Simulation summary

Compound & Symmetry & Theory & Volume of the conventional unit cell [Å³] & Number of formula units Z \\
\hline
Ge2N2O & Cmc2_1, #36 & DFT (PBE) & 285.2 & 4 \\